We ran HSE on Sc2Se3 in C2/m and found that its average Se-site bond length (first coordination sphere) is 2.718 Å.